{"compound": "tetragonal MgNi2O4", "space_group": "I4_1/amd, No. 141", "method": "r²SCAN+U", "remark": "without LO-TO splitting", "maximum zone-center phonon frequency (no LO-TO splitting) [cm⁻¹]": 679}
{"compound": "trigonal ErAgP2Se6", "space_group": "P-31c, No. 163", "method": "r²SCAN+rVV10", "remark": "without LO-TO splitting", "maximum zone-center phonon frequency (no LO-TO splitting) [cm⁻¹]": 473}
{"compound": "tetragonal Y2La4Pd3Pt3", "space_group": "I4/mmm, No. 139", "method": "PET-MAD-S 1.6 (machine-learned potential)", "remark": "without LO-TO splitting", "maximum zone-center phonon frequency (no LO-TO splitting) [cm⁻¹]": 160}
{"compound": "rhombohedral Ti3Mo2Si2C7", "space_group": "R3m, No. 160", "system": "-0.75% biaxial strain in the (0001) plane", "method": "r2SCAN", "remark": "without LO-TO splitting", "maximum zone-center phonon frequency (no LO-TO splitting) [cm⁻¹]": 816}